Computed values

* NbPtNi4 (F-43m): PET-OMat-S (machine-learned potential) conventional cell volume (Z = 4) 299.3 Å³
* Pd2Ga3 (P-3m1): HSE06 hybrid DFT unit-cell volume (5 atoms) 81.26 Å³